DFT results

Hf3Ga2 (space group Cmmm)
functional: r²SCAN
net magnetic moment: 0.00 μB per formula unit

Heusler AlMn2V
functional: GGA-PBE
remark: doubtful
net magnetic moment: 1.99 μB per formula unit

F6Mg2Pb (space group P-31m)
functional: r²SCAN+rVV10
net magnetic moment: 0.00 μB per formula unit

AlCoIrTi (space group P4mm)
functional: GGA-PBEsol
remark: another spin order may be lower
net magnetic moment: 0.92 μB per formula unit

FeMn4Ni4Pt (space group P4/m)
functional: HISS
remark: doubtful: it relaxed to a cell whose proportions differ from the given one's by over 8%; another spin order may be lower
net magnetic moment: 24.59 μB per formula unit

PbBrCl (space group Pnma)
functional: r²SCAN
net magnetic moment: 0.00 μB per formula unit

KOTl (space group P2_1/m)
functional: r²SCAN+rVV10
net magnetic moment: 0.00 μB per formula unit

CrN2Ti (space group P4/mmm)
functional: GGA-PBEsol
remark: other calculations of this phase find no net moment
net magnetic moment: 2.47 μB per formula unit

FeK2O7P2 (space group P-42_1m)
functional: r²SCAN
net magnetic moment: 0.00 μB per formula unit

H6LiNaPd (space group F-43m)
functional: r²SCAN+rVV10
net magnetic moment: 0.00 μB per formula unit

Fe2HgO4 (space group I4_1/amd)
functional: PBE+U
net magnetic moment: 0.00 μB per formula unit

Pd2Tl (space group Pnma)
functional: r²SCAN
net magnetic moment: 0.00 μB per formula unit

AgPd2Sb4V2 (space group I4/mmm)
functional: GGA-PBE
net magnetic moment: 0.00 μB per formula unit

BrCs2I5MnSr (space group I4mm)
functional: HSE
remark: another spin order may be lower
net magnetic moment: 5.0 μB per formula unit

Ag2AsO4Rb (space group I-42m)
functional: HSE
net magnetic moment: 0.00 μB per formula unit

AgAlMg2S4 (space group Pnma)
functional: HSEsol
net magnetic moment: 0.00 μB per formula unit

MoSTa (space group P4/nmm)
functional: r²SCAN+rVV10
net magnetic moment: 0.00 μB per formula unit

Cl4LiY (space group P2/c)
functional: r²SCAN+rVV10
net magnetic moment: 0.00 μB per formula unit

HNaPd (space group P-6m2)
functional: r²SCAN
net magnetic moment: 0.00 μB per formula unit

BaEu2Mn2O7 (space group Cmcm)
functional: r²SCAN+U
net magnetic moment: 20.00 μB per formula unit

Zr3Rh5 (space group Cmcm)
functional: r²SCAN
net magnetic moment: 0.00 μB per formula unit

Co4IrSc (space group F-43m)
functional: HSE
remark: another spin order may be lower
net magnetic moment: 7.63 μB per formula unit

Hf2Se3 (space group Cc)
functional: r²SCAN
net magnetic moment: 0.00 μB per formula unit

Sc2Rh3Hg2 (space group I4/mmm)
functional: r²SCAN
net magnetic moment: 0.00 μB per formula unit